Calculated properties

Crystal & Space group & Theory & Result \\
\hline
orthorhombic SrLaO2I & Cmcm, orthorhombic & DFT-PBE & unit-cell volume (Z = 4) 504.4 Å³; volume per atom 25.22 Å³ \\
monoclinic AlGaS3 & Cc, monoclinic & PET-OMat-S+D3(BJ) (machine-learned potential) & unit-cell volume 422.1 Å³; number of formula units Z 4 \\
CuAg14In & Amm2 & DFT-r2SCAN & unit-cell volume (Z = 2) 550.7 Å³; volume per atom 17.21 Å³ \\
monoclinic Ba4AsSe2Br & P2/m, monoclinic & DFT-PBEsol & unit-cell volume 286.2 Å³; number of atoms in the cell 8; volume per atom 35.78 Å³ \\
cubic Ti2NbRe & F-43m, cubic & DFT-r2SCAN & unit-cell volume (Z = 4) 263.0 Å³; volume per atom 16.44 Å³ \\
tetragonal ordered Mg0.5Cd0.5S & P4/mmm, tetragonal & DFT-HSE06 & unit-cell volume 76.35 Å³; number of atoms in the cell 4 \\
tetragonal HfMoN & P4/nmm, tetragonal & MACE-MPA-0 (machine-learned potential) & unit-cell volume (Z = 2) 79.31 Å³ \\
tetragonal LiBe4P3 & I-4m2, tetragonal & DFT-r2SCAN & unit-cell volume 228.8 Å³; number of formula units Z 2 \\
Zr2Ru3NiSiGe2 & Pm & PET-OMat-S (machine-learned potential) & unit-cell volume 140.3 Å³; number of formula units Z 1; volume per atom 15.59 Å³ \\
Sn4As3 & R-3m & r2SCAN+rVV10 & unit-cell volume (hexagonal axes) 523.5 Å³; number of formula units Z 3 \\
tetragonal MgWO4 & I41/a, tetragonal & PET-MAD-S 1.6 (machine-learned potential) & unit-cell volume (24 atoms) 263.1 Å³ \\
Zr8GeSi7 & P-1 & DFT-r2SCAN & unit-cell volume (32 atoms) 569.6 Å³ \\